CsSn2I5 [C2/m, no. 12] | r2SCAN+rVV10 | enthalpy of formation: -0.83 eV/atom
Gd3Y3Fe23 [R3m, no. 160] | DFT (r2SCAN) | enthalpy of formation: -0.02 eV/atom